Calculated properties

tetragonal Cs2MgSnTe4 (#121) by r2SCAN meta-GGA (remark: without LO-TO splitting) → maximum zone-center phonon frequency (no LO-TO splitting) 248 cm⁻¹